Computed values

PaOF3 (Pnma) was studied in r²SCAN+rVV10, where its unit cell volume equals 323.2 Å³ and its number of formula units Z equals 4. Sn$_4$C$_2$AsSe (No. 187) was studied in r2SCAN, where its unit cell volume (Z = 1) equals 150.2 Å³. RbVF$_6$ (No. 166) was studied in HSE06, where its unit cell volume (hexagonal axes) equals 398.9 Å³ and its number of atoms in the cell equals 24. TiNbAl$_6$ (No. 12) was studied in LDA, where its unit cell volume equals 244.6 Å³ and its number of formula units Z equals 2. Nb$_4$TaMo$_3$ (No. 123) was studied in N12, where its unit cell volume (Z = 1) equals 133.8 Å³. Within r2SCAN, ThRh$_2$ (No. 227) is found to have a unit cell volume of 442.0 Å³, a number of atoms in the cell of 24 and a volume per atom of 18.42 Å³. Within r²SCAN+rVV10, GeP (P-3m1) is found to have a unit cell volume (4 atoms) of 87.36 Å³ and a volume per atom of 21.84 Å³. In$_3$AlP$_2$Sb$_2$ (No. 25) was studied in r2SCAN, where its unit cell volume equals 229.6 Å³, its number of atoms in the cell equals 8 and its volume per atom equals 28.70 Å³. Within r2SCAN, BaYIn$_2$ (No. 123) is found to have a unit cell volume of 127.9 Å³, a number of formula units Z of 1 and a volume per atom of 31.97 Å³. Within r²SCAN+rVV10, Pd5Zn5Sb (P3m1) is found to have a unit cell volume (11 atoms) of 167.8 Å³. Within PBEsol, rock-salt rubidium chloride is found to have a unit cell volume (8 atoms) of 280.1 Å³. TlHI2 (I4/mcm) was studied in MACE-MPA-0 (machine-learned potential), where its unit cell volume equals 565.9 Å³ and its number of atoms in the cell equals 16. SrNi$_2$Si (No. 166) was studied in PET-OMat-S (machine-learned potential), where its unit cell volume (hexagonal axes, 12 atoms) equals 222.2 Å³ and its volume per atom equals 18.52 Å³. Within PBEsol, PtSe (No. 84) is found to have a unit cell volume (16 atoms) of 311.3 Å³. Within LDA, tellurium dioxide (TeO$_2$) (No. 19) is found to have a unit cell volume (12 atoms) of 167.3 Å³ and a volume per atom of 13.94 Å³. Within MACE-MPA-0 (machine-learned potential), Nb$_2$S$_5$ (No. 51) is found to have a unit cell volume of 319.3 Å³ and a number of atoms in the cell of 14.